DFT results

## Mo (110) [Im-3m]/LiRhO2 (0001) [R-3m] interface
r2SCAN+rVV10 results
remark: this method failed a lab check: work of separation
W_sep: 0.81 J/m2